Calculated properties

a learned potential, quasi-harmonic to first order, at constant pressure, without any electrons' part, on a structure that the potential relaxed and DFT didn't run on Hf₆C₅ (space group C2/m, no. 12) finished: C_p at 300 K (MLIP) = 213 J/(mol K)